DFT results

DFT-PBEsol predicts that KAgO$_{2}$ (No. 15) has a formation enthalpy of -0.72 eV/atom.
DFT-HSE06 gives Pb$_{6}$S$_{2}$SeTe$_{3}$ (No. 47) a formation enthalpy of -0.45 eV/atom.
DFT-HSE06 gives Cu$_{4}$Ni$_{2}$Sn$_{3}$Sb$_{3}$ (No. 155) a formation enthalpy of -0.12 eV/atom.
SevenNet-l3i5 (machine-learned potential) gives FeCoB$_{2}$ (No. 26) a formation enthalpy of -0.41 eV/atom.
r²SCAN+rVV10 gives Cs3Ge2S4 (C2/c) a formation enthalpy of -0.93 eV/atom.
DFT-r2SCAN gives Ca2Au7Ge (P-4m2) a formation enthalpy of -0.43 eV/atom.
BEEF-vdW gives CsBrF$_{2}$ (No. 194) a formation enthalpy of -1.94 eV/atom.
DFT-r2SCAN gives NbFe$_{4}$Pt$_{5}$ (No. 123) a formation enthalpy of -0.41 eV/atom.
DFT (LDA) gives ordered K$_{1.5}$Rb$_{0.5}$AgSb (No. 6) (remark: doubtful: it includes the strain energy of another functional's geometry) a formation enthalpy of -0.39 eV/atom.
r²SCAN+SOC predicts that In3GaAs2Sb2 (Cm) has a formation enthalpy of -0.30 eV/atom.
r²SCAN+rVV10 gives Li$_{2}$AcPuSe$_{4}$ (No. 10) a formation enthalpy of -1.82 eV/atom.
DFT-r2SCAN gives Mg$_{3}$PdAu$_{2}$ (No. 123) a formation enthalpy of -0.65 eV/atom.
LAK gives MgYAg$_{2}$ (No. 225) (remark: doubtful: it includes the strain energy of another functional's geometry) a formation enthalpy of -0.17 eV/atom.
MACE-MPA-0 (machine-learned potential) gives Pt$_{4}$Cu$_{3}$AgPb$_{8}$ (No. 164) a formation enthalpy of -0.08 eV/atom.
DFT (LDA) gives CaWO$_{4}$ (No. 88) a formation enthalpy of -3.02 eV/atom. As measured, it has a formation enthalpy of -392.5 kcal/mol, or -2.837 eV/atom (298 K).
DFT-r2SCAN gives SrRh$_{2}$B$_{2}$ (No. 70) a formation enthalpy of -0.65 eV/atom.
r²SCAN+U predicts that SrCu$_{2}$(BO$_{3}$)$_{2}$ (No. 140) has a formation enthalpy of -2.19 eV/atom.
DFT (LDA) predicts that gamma′-TaCo$_{3}$ (remark: doubtful: it includes the strain energy of another functional's geometry) has a formation enthalpy of -0.33 eV/atom.
DFT-HSE06 gives TiO(SO4) (Pnma) a formation enthalpy of -2.15 eV/atom. In the lab, TiO(SO4) (phase not stated) shows a formation enthalpy of -1637 kJ/mol, or -2.4238 eV/atom (298 K).
PET-OMATPES (a learned potential that was trained on r²SCAN), at its own relaxed structure and not DFT's gives rhombohedral Ni$_{3}$S$_{2}$ a formation enthalpy of -0.42 eV/atom. In the lab, it shows a formation enthalpy of -216.3 kJ/mol (hexagonal, 298 K).
r²SCAN+U predicts that CoCO$_{3}$ (No. 62) has a formation enthalpy of -1.49 eV/atom. In experiments on CoCO3 (hexagonal, R-3c), the formation enthalpy is -716 kJ/mol.
DFT-r2SCAN gives Bi7MnV8O32 (P1) a formation enthalpy of -2.11 eV/atom.
DFT-r2SCAN gives PrScGe (No. 139) a formation enthalpy of -0.83 eV/atom.
DFT-r2SCAN gives Zr$_{2}$Pt$_{2}$GePb (No. 160) a formation enthalpy of -0.99 eV/atom.